Within r2SCAN+U, monoclinic Co1 Cs1 La1 O4 [P2₁/m] is found to have a volume of the unit cell of 276.8 Å³, a number of formula units Z of 2 and a volume per atom of 19.77 Å³.
hexagonal Fe3 Ge1 Zr2 [P6₃/mmc] was studied in r²SCAN, where its volume of the unit cell equals 181.1 Å³, its number of formula units Z equals 2 and its volume per atom equals 15.09 Å³.
orthorhombic Fe1 Mg1 Ni1 Se4 Sn1 [Pma2] was studied in r2SCAN+rVV10, where its volume of the unit cell equals 348.0 Å³, its number of formula units Z equals 2 and its volume per atom equals 21.75 Å³.
tetragonal Au2 Ba1 Bi1 Sb1 [P4/nmm] was studied in PBEsol, where its volume of the unit cell (10 atoms) equals 271.4 Å³.
Within PBEsol, monoclinic Mn3 O8 Te1 [P2] is found to have a volume of the unit cell (12 atoms) of 120.3 Å³.
tetragonal Ba2 Hf1 Mo1 O6 [P4/mmm] was studied in r2SCAN+U, where its volume of the unit cell equals 282.0 Å³, its number of formula units Z equals 2 and its volume per atom equals 14.10 Å³.
monoclinic Al1 Cl6 Mn1 [C2] was studied in r2SCAN+U+rVV10, where its volume of the unit cell equals 363.5 Å³ and its number of atoms in the cell equals 16.
rhombohedral ordered ZnSe₀.₅Te₀.₅ [R3m] was studied in PBEsol+D3, where its volume of the unit cell (hexagonal axes, 12 atoms) equals 291.4 Å³.
Within PBEsol, tetragonal Mn1 Mo1 Nb1 V1 [P4₂/mmc] is found to have a volume of the unit cell of 112.1 Å³, a number of formula units Z of 2 and a volume per atom of 14.01 Å³.
tetragonal Al1 Mg2 Na1 Se4 [I4̄2m] was studied in PBEsol, where its volume of the unit cell (16 atoms) equals 418.2 Å³.
GaAl2As3 [P-3m1] was studied in vdW-DF2, where its volume of the unit cell equals 301.5 Å³ and its number of atoms in the cell equals 12.
orthorhombic As1 Sb1 Sn1 Zn1 [I2₁2₁2₁] was studied in r²SCAN, where its volume of the unit cell (16 atoms) equals 453.7 Å³.
cubic S4 Tl3 V1 [I4̄3m] was studied in PBE, where its volume of the unit cell (Z = 2) equals 452.6 Å³.
rhombohedral Cs1 Ge2 I6 K1 [R3m] was studied in WC, where its volume of the unit cell (hexagonal axes) equals 1187 Å³ and its number of formula units Z equals 3.
Within r2SCAN+D3(BJ)-ATM, monoclinic Hf3 S2 Se2 Te2 [C2/m] is found to have a volume of the unit cell of 488.4 Å³, a number of atoms in the cell of 18 and a volume per atom of 27.13 Å³.
Within r²SCAN, monoclinic Ag4 Ba1 [C2/m] is found to have a volume of the unit cell (10 atoms) of 250.4 Å³.
hexagonal Ag2 Cu1 In3 Ni6 [P6̄m2] was studied in PET-OMat-S (machine-learned potential), where its volume of the unit cell equals 194.6 Å³ and its number of atoms in the cell equals 12.
trigonal Pt1 S3 Te1 Ti1 [P3m1] was studied in r2SCAN+rVV10, where its volume of the unit cell equals 127.4 Å³ and its number of atoms in the cell equals 6.
Within r²SCAN, tetragonal Cd9 In4 Na1 [I4/mcm] is found to have a volume of the unit cell of 1418 Å³ and a number of formula units Z of 4.
orthorhombic La1 Na1 O6 Ti2 [Amm2] was studied in PBEsol, where its volume of the unit cell (Z = 2) equals 231.1 Å³.
orthorhombic As3 Sb1 Sc4 [Cmmm] was studied in LDA, where its volume of the unit cell equals 324.8 Å³ and its number of formula units Z equals 2.
hcp Sn was studied in r²SCAN, where its volume of the unit cell equals 54.02 Å³ and its number of atoms in the cell equals 2.
orthorhombic Nb1 O4 Sb1 [Pnna] was studied in SevenNet-0 (machine-learned potential), where its volume of the unit cell equals 346.6 Å³, its number of formula units Z equals 4 and its volume per atom equals 14.44 Å³.
orthorhombic Ag1 Ni1 Rh1 Ti3 [Amm2] was studied in BEEF-vdW, where its volume of the unit cell equals 185.3 Å³, its number of formula units Z equals 2 and its volume per atom equals 15.45 Å³.
tetragonal C5 Hf1 Si4 [I4̄] was studied in PBEsol, where its volume of the unit cell (Z = 2) equals 225.7 Å³.
Within PBE, orthorhombic Cr2 Si6 Ti1 [C222] is found to have a volume of the unit cell (Z = 2) of 227.9 Å³.
Within LDA, zinc-blende AlP [F-43m] is found to have a volume of the unit cell (8 atoms) of 160.7 Å³.
Within PBEsol, hexagonal Al3 Rh1 Sc3 Sn2 [P6̄2m] is found to have a volume of the unit cell of 171.5 Å³ and a number of atoms in the cell of 9.
Within optB88-vdW, orthorhombic B2 Nb1 [Cmmm] is found to have a volume of the unit cell (Z = 2) of 55.95 Å³.
orthorhombic Ag1 B4 Ba2 Ir2 Rh1 [C222] was studied in PET-OMat-S (machine-learned potential), where its volume of the unit cell equals 363.8 Å³ and its number of formula units Z equals 2.
monoclinic ordered Sb₂S₀.₅SeTe₁.₅ [Cm] was studied in r2SCAN+D3(BJ), where its volume of the unit cell (20 atoms) equals 589.1 Å³.
Within r²SCAN, tetragonal As1 Mg1 Rb1 [P4/nmm] is found to have a volume of the unit cell (Z = 2) of 172.0 Å³.